DFT results

formula & space group & functional & remark & result \\
\hline
tetragonal ZrPdCuIn & P4/nmm, tetragonal & PET-OMAD-S (machine-learned potential) & - & cell volume 133.7 Å³; number of formula units Z 2 \\
baddeleyite-type NbNO & P2$_1$/c, monoclinic & BLYP+U & - & cell volume 138.2 Å³; number of atoms in the cell 12 \\
monoclinic Sr(SeCN)$_2$ & C2/c, monoclinic & r2SCAN+rVV10 & - & cell volume 565.3 Å³; number of atoms in the cell 28; volume per atom 20.19 Å³ \\
monoclinic Sn$_4$SSe$_2$Te & Pm, monoclinic & rev-vdW-DF2 & - & cell volume 224.0 Å³; number of atoms in the cell 8 \\
trigonal In$_2$Ga$_4$PAs$_5$ & P3m1, trigonal & r2SCAN+SOC & - & cell volume (Z = 1) 290.1 Å³; volume per atom 24.18 Å³ \\
hexagonal Mg$_4$AlGaO$_7$ & P6$_3$/mmc, hexagonal & r²SCAN & - & cell volume (26 atoms) 284.4 Å³ \\
tetragonal Sr$_4$SnTe$_5$ & I4/mmm, tetragonal & r²SCAN & - & cell volume 735.2 Å³; number of formula units Z 2 \\
marcasite-type RuP$_2$ & - & optB88-vdW & - & cell volume (6 atoms) 89.46 Å³ \\
LaO2 & Immm & SevenNet-0+D3(BJ) (machine-learned potential) & - & cell volume (12 atoms) 193.8 Å³ \\
Heusler Co2MnSi & Fm-3m & HSE06+D3 & - & cell volume 169.1 Å³; number of atoms in the cell 16; volume per atom 10.57 Å³ \\
tetragonal Na$_3$SbS$_4$ & P$\bar{4}$2$_1$c, tetragonal & PBE+D3 & - & cell volume 353.0 Å³; number of atoms in the cell 16; volume per atom 22.06 Å³ \\
monoclinic Ga$_6$P$_5$As & Cm, monoclinic & GGA-PBEsol & - & cell volume 492.0 Å³; number of formula units Z 2 \\
monoclinic Mg$_5$CdO$_6$ & C2/m, monoclinic & SevenNet-0 (machine-learned potential) & - & cell volume (Z = 2) 248.4 Å³ \\
orthorhombic La$_4$Ni$_3$Sn$_8$ & Pmm2, orthorhombic & r²SCAN & - & cell volume 373.4 Å³; number of atoms in the cell 15 \\
monoclinic SrYAuSe$_3$ & P2$_1$/m, monoclinic & GGA-PBEsol & - & cell volume (12 atoms) 300.8 Å³; volume per atom 25.07 Å³ \\
rhombohedral MgZn$_4$S$_3$Se$_2$ & R3m, rhombohedral & vdW-DF-cx & - & cell volume (hexagonal axes, 30 atoms) 661.8 Å³; volume per atom 22.06 Å³ \\
Ba2SnRuO6 & P4/mmm & SevenNet-l3i5 (machine-learned potential) & - & cell volume (10 atoms) 141.4 Å³; volume per atom 14.14 Å³ \\
orthorhombic Ti$_3$RhSi$_3$ & Cmcm, orthorhombic & r²SCAN & - & cell volume 412.7 Å³; number of formula units Z 4 \\
Bi4SSe3Te2 & C2/m & PBE+D3(BJ) & - & cell volume 588.9 Å³; number of formula units Z 2 \\
orthorhombic TlIn$_4$I$_2$Br$_3$ & Imm2, orthorhombic & DFT-LDA & - & cell volume 697.7 Å³; number of formula units Z 2 \\
Sn6PSe3S2 & C2/m & r2SCAN+rVV10 & - & cell volume (Z = 2) 595.0 Å³; volume per atom 24.79 Å³ \\
rhombohedral Al$_2$HfS$_5$ & R3m, rhombohedral & r2SCAN+rVV10 & - & cell volume (hexagonal axes) 494.6 Å³; number of formula units Z 3; volume per atom 20.61 Å³ \\
tetragonal InGaTe$_2$ & I4/mcm, tetragonal & GGA-PBE & - & cell volume 494.8 Å³; number of atoms in the cell 16; volume per atom 30.92 Å³ \\
orthorhombic CsSr$_2$Br$_5$ & Immm, orthorhombic & r2SCAN+rVV10 & - & cell volume 567.7 Å³; number of atoms in the cell 16 \\
cubic B$_4$P$_3$N & P$\bar{4}$3m, cubic & MACE-MPA-0+D3(BJ) (machine-learned potential) & - & cell volume (Z = 1) 81.42 Å³; volume per atom 10.18 Å³ \\
monoclinic Pd$_3$Au$_3$InSb & Pm, monoclinic & HSE & - & cell volume (Z = 1) 139.1 Å³; volume per atom 17.39 Å³ \\
tetragonal NaPdH & P4/mmm, tetragonal & r²SCAN & - & cell volume (3 atoms) 41.22 Å³ \\
trigonal LiAu$_2$ & P$\bar{3}$m1, trigonal & PET-OMAD-S (machine-learned potential) & - & cell volume (3 atoms) 47.05 Å³; volume per atom 15.68 Å³ \\
monoclinic GaSbSeTe$_2$ & Cm, monoclinic & rev-vdW-DF2 & doubtful: a reported test of magnetic order or of stability may not show what is said of it & cell volume (20 atoms) 610.4 Å³ \\
cubic MoAl & Fd$\bar{3}$m, cubic & AM05 & - & cell volume (16 atoms) 234.7 Å³ \\
tetragonal ThBeB$_3$ & P4/mbm, tetragonal & r²SCAN & - & cell volume 240.8 Å³; number of atoms in the cell 20 \\
Sr2RuIO6 & R-3 & r²SCAN & - & cell volume (hexagonal axes) 1409 Å³; number of formula units Z 9 \\